Computed values

Within DFT-PBEsol, Ge2Si7C in R3m is found to have a unit cell volume (hexagonal axes) of 555.2 Å³ and a number of formula units Z of 3.
tetragonal W4Mo3 in I4/mmm, tetragonal was studied in DFT-r2SCAN, where its unit cell volume equals 220.9 Å³, its number of atoms in the cell equals 14 and its volume per atom equals 15.78 Å³.
trigonal RbGeAs in P3m1, trigonal was studied in PET-OMat-S (machine-learned potential), where its unit cell volume (Z = 1) equals 90.79 Å³ and its volume per atom equals 30.26 Å³.
Nb7Pt in I4/mmm was studied in GFN1-xTB (tight binding), where its unit cell volume equals 293.7 Å³ and its number of atoms in the cell equals 16.
Within PET-MAD-S 1.6 (machine-learned potential), orthorhombic Al4AsSb3 in Amm2, orthorhombic is found to have a unit cell volume of 445.3 Å³ and a number of formula units Z of 2.
monoclinic ordered Mg0.75Cd0.25O in C2/m, monoclinic was studied in DFT (LDA), where its unit cell volume equals 161.8 Å³ and its number of atoms in the cell equals 16.
cubic AuGeSb in P213, cubic was studied in PET-OMAD-S (machine-learned potential), where its unit cell volume (Z = 4) equals 260.2 Å³.
Within GFN1-xTB (tight binding), hexagonal BN in P-6m2, hexagonal is found to have a unit cell volume of 37.04 Å³, a number of atoms in the cell of 4 and a volume per atom of 9.260 Å³.
MoS in C2/m was studied in r2SCAN+rVV10, where its unit cell volume equals 2803 Å³ and its number of atoms in the cell equals 160.
Within SevenNet-0 (machine-learned potential), Ba2ZrTiO6 in P4/mmm is found to have a unit cell volume of 143.3 Å³, a number of formula units Z of 1 and a volume per atom of 14.33 Å³.
Zr5Sn3 in P63/mcm was studied in rev-vdW-DF2, where its unit cell volume equals 359.8 Å³ and its number of formula units Z equals 2.
Within PET-OMat-S (machine-learned potential), tetragonal Nb3CuAg in I4mm, tetragonal is found to have a unit cell volume of 170.5 Å³ and a number of atoms in the cell of 10.
Within DFT-PBEsol, Na4Fe4PAs3 in Pmm2 is found to have a unit cell volume of 200.9 Å³ and a number of atoms in the cell of 12.
Within WC, Mn3Pt in Pm-3n (remark: not the ground state) is found to have a unit cell volume of 95.23 Å³, a number of formula units Z of 2 and a volume per atom of 11.90 Å³.
trigonal CaK2Se2 in P-3m1, trigonal was studied in DFT-r2SCAN, where its unit cell volume equals 157.9 Å³ and its number of atoms in the cell equals 5.
Sb2SSeI2 in Pmn21 was studied in PBE+D3(BJ), where its unit cell volume equals 357.5 Å³ and its number of formula units Z equals 2.
Within SevenNet-0 (machine-learned potential), tetragonal NaLaSn2O6 in I-42m, tetragonal is found to have a unit cell volume of 266.2 Å³, a number of formula units Z of 2 and a volume per atom of 13.31 Å³.
Within r2SCAN+rVV10, monoclinic TiSnS4 in P2/m, monoclinic is found to have a unit cell volume of 128.6 Å³ and a number of atoms in the cell of 6.
InGa3Al2As4N2 in Cm was studied in DFT-PBE, where its unit cell volume (24 atoms) equals 468.2 Å³ and its volume per atom equals 19.51 Å³.
Within DFT (LDA), hexagonal Ti3Pb in P63/mmc, hexagonal is found to have a unit cell volume of 138.4 Å³, a number of formula units Z of 2 and a volume per atom of 17.31 Å³.
Within PET-OMat-S (machine-learned potential), TaNb3As2Bi2 in Cm is found to have a unit cell volume of 329.2 Å³ and a number of atoms in the cell of 16.
InGa4As2N2Sb in Cm was studied in PET-OMAD-S (machine-learned potential), where its unit cell volume (20 atoms) equals 385.4 Å³ and its volume per atom equals 19.27 Å³.
Within DFT-PBEsol, monoclinic ordered Al0.5Ga0.5As0.5Sb0.5 in Cc, monoclinic is found to have a unit cell volume (16 atoms) of 410.2 Å³.
trigonal Nb3WAl2B2 in P3m1, trigonal was studied in DFT-HSE06, where its unit cell volume (Z = 1) equals 117.3 Å³.